FrRb2SbTe4 in No. 121 by PET-MAD-S 1.6 (machine-learned potential) => elastic constant C11 21.42 GPa, elastic constant C12 7.56 GPa, elastic constant C13 6.21 GPa, elastic constant C33 19.84 GPa, elastic constant C44 -0.40 GPa
RbUIrO6 in No. 74, 193Ir Mössbauer parameters by r²SCAN => isomer shift against Ir metal (Ir) 0.06 mm/s
AgGaSnTe4 in No. 82 by r²SCAN+rVV10 => elastic constant (C16) -1.0 GPa
(11-20)-oriented BaGeF6 surface in No. 148, outermost layer F, subsurface F and F, from the bulk band edges by r²SCAN => surface electron affinity 2.50 eV
Pb2Sb2O7 in Ima2 by r²SCAN => elastic constant (C44) 59.5 GPa, elastic constant (C55) 91.2 GPa, elastic constant (C66) 79.7 GPa
ZnAlCr4S8 in No. 216 by r²SCAN + spin-orbit coupling => orbital moments (spins along a, Cr) -0.019 μB
La3SbO3 in No. 12, electron transport by r²SCAN + spin-orbit coupling (remark: The undoped crystal's own electrons and holes change the coefficient by 10 μV/K or more up to 10¹⁹ per cm³ at 900 K, and the second set's often at heavier doping and lower temperature too. Those values, of which some even have their sign reversed, hang on the gap, and on giving electrons and holes the same relaxation time. r2SCAN usually makes a gap too narrow. HSE06 gives these bands a gap of 1.26 eV) => highest power factor over relaxation time (300 K) 11 ×10¹⁰ W/(m K² s), highest power factor over relaxation time (600 K) 23 ×10¹⁰ W/(m K² s), highest power factor over relaxation time (900 K) 29 ×10¹⁰ W/(m K² s)
LaCuW2O8 in P-1 by r²SCAN + spin-orbit coupling (remark: The undoped crystal's own electrons and holes change the coefficient by 10 μV/K or more up to 10¹⁸ per cm³ at 900 K, and the second set's often at heavier doping and lower temperature too. Those values hang on the gap, and on giving electrons and holes the same relaxation time. r2SCAN usually makes a gap too narrow. HSE06 gives these bands a gap of 2.63 eV) => undoped Seebeck coefficient (900 K) -568 μV/K
AgGaSn in Cm by r²SCAN => interband ε2 (3 eV) 10, interband ε2 (5 eV) 3.1
Mg3ZnTe4 in No. 215 by r²SCAN+rVV10 => bulk over shear modulus 2.75, longitudinal sound speed 3.83 km/s, transverse sound speed 1.89 km/s, mean sound speed 2.13 km/s, Debye temperature 199 K, minimum lattice thermal conductivity 0.42 W/(m K)
fcc Pt(111)/orthorhombic HfSi2(021) interface by r²SCAN+rVV10 => work of separation 4.42 J/m², shortest distance across 2.25 Å, contact potential 0.983 eV
C7H5ClN2O2 in No. 2 by r²SCAN+rVV10 => mean Bader charge (C) 0.61 e, mean Bader charge (H) 0.17 e, mean Bader charge (O) -1.18 e, mean Bader charge (N) -1.28 e, mean Bader charge (Cl) -0.17 e